First-principles data

According to r²SCAN+rVV10 shifted to the HSE06 gap, K3Ca2PaTe6 in C2/m has a calculated blueshift of the absorption onset from the bandgap of 0.15 eV, a direct-transition absorption onset at α = 10 × 10⁴ cm⁻¹ of 2.72 eV, an α at 589 nm (direct transitions only) of 0.00 per μm and an ideal solar cell efficiency for a 0.5 μm thick absorber with direct absorption only of 11.4 %.
According to r²SCAN+U shifted to the HSE06 gap, Na2FeAtO6 in P21/c has a calculated blueshift of the absorption onset from the bandgap of 0.43 eV, a direct-transition absorption onset at α = 10 × 10⁴ cm⁻¹ of 2.12 eV, an α at 589 nm (direct transitions only) of 9.1 per μm and an ideal solar cell efficiency for a 0.5 μm thick absorber with direct absorption only of 20.7 %.
According to r²SCAN+rVV10 shifted to the HSE06 gap, RhTe6I3 in R-3c has a calculated blueshift of the absorption onset from the bandgap of 0.01 eV, a direct-transition absorption onset at α = 10 × 10⁴ cm⁻¹ of 1.67 eV, an α at 589 nm (direct transitions only) of 30 per μm and an ideal solar cell efficiency for a 0.5 μm thick absorber with direct absorption only of 32.5 %.
According to r²SCAN+rVV10 shifted to the HSE06 gap, tetragonal Ba$_{2}$PoO in P4/nmm, No. 129 has a calculated blueshift of the absorption onset from the bandgap of 0.20 eV, a direct-transition absorption onset at α = 10 × 10⁴ cm⁻¹ of 3.32 eV, an α at 589 nm (direct transitions only) of 0.00 per μm and an ideal solar cell efficiency for a 0.5 μm thick absorber with direct absorption only of 9.6 %.
According to r²SCAN+rVV10 shifted to the HSE06 gap, hexagonal RbKNaBi in P6$_{3}$mc, No. 186 has a calculated blueshift of the absorption onset from the bandgap of 0.22 eV, a direct-transition absorption onset at α = 10 × 10⁴ cm⁻¹ of 1.81 eV, an α at 589 nm (direct transitions only) of 38 per μm and an ideal solar cell efficiency for a 0.5 μm thick absorber with direct absorption only of 8.4 %.
At the r²SCAN shifted to the HSE06 gap level, rhombohedral Pb$_{2}$O$_{3}$ in R$\bar{3}$c, No. 167 shows a calculated blueshift of the absorption onset from the bandgap of 0.64 eV, a direct-transition absorption onset at α = 10 × 10⁴ cm⁻¹ of 2.07 eV, an α at 589 nm (direct transitions only) of 14 per μm and an ideal solar cell efficiency for a 0.5 μm thick absorber with direct absorption only of 14.1 %.
According to r²SCAN shifted to the HSE06 gap + SOC, Rb3NaAu2Bi2 in Pm has a calculated blueshift of the absorption onset from the bandgap of 0.51 eV, a direct-transition absorption onset at α = 10 × 10⁴ cm⁻¹ of 1.67 eV, an α at 589 nm (direct transitions only) of 29 per μm and an ideal solar cell efficiency for a 0.5 μm thick absorber with direct absorption only of 18.0 %.
According to r²SCAN+rVV10 shifted to the HSE06 gap, orthorhombic Rb$_{3}$TlO$_{2}$ in Pmmn, No. 59 has a calculated blueshift of the absorption onset from the bandgap of 0.08 eV, a direct-transition absorption onset at α = 10 × 10⁴ cm⁻¹ of 1.76 eV and an ideal solar cell efficiency for a 0.5 μm thick absorber with direct absorption only of 26.0 %.
According to r²SCAN shifted to the HSE06 gap, trigonal CaGaSiH in P3m1, No. 156 has a calculated blueshift of the absorption onset from the bandgap of 1.08 eV, a direct-transition absorption onset at α = 10 × 10⁴ cm⁻¹ of 2.13 eV, an α at 589 nm (direct transitions only) of 9.4 per μm and an ideal solar cell efficiency for a 0.5 μm thick absorber with direct absorption only of 7.6 %.
At the r²SCAN shifted to the HSE06 gap level, Cu3VTe3Se in R3m shows a calculated blueshift of the absorption onset from the bandgap of 0.62 eV, a direct-transition absorption onset at α = 10 × 10⁴ cm⁻¹ of 1.85 eV, an α at 589 nm (direct transitions only) of 39 per μm and an ideal solar cell efficiency for a 0.5 μm thick absorber with direct absorption only of 17.3 %.
At the r²SCAN+U+rVV10 shifted to the HSE06 gap level, FeAuBrCl3 in P1 shows a calculated blueshift of the absorption onset from the bandgap of 0.13 eV, a direct-transition absorption onset at α = 10 × 10⁴ cm⁻¹ of 2.71 eV, an α at 589 nm (direct transitions only) of 0.00 per μm and an ideal solar cell efficiency for a 0.5 μm thick absorber with direct absorption only of 9.7 %.
At the r²SCAN shifted to the HSE06 gap level, orthorhombic CaTmCuSe$_{2}$S in Cmcm, No. 63 (remark: 4f levels left out) shows a calculated blueshift of the absorption onset from the bandgap of 0.80 eV, a direct-transition absorption onset at α = 10 × 10⁴ cm⁻¹ of 3.61 eV, an α at 589 nm (direct transitions only) of 0.00 per μm and an ideal solar cell efficiency for a 0.5 μm thick absorber with direct absorption only of 7.9 %.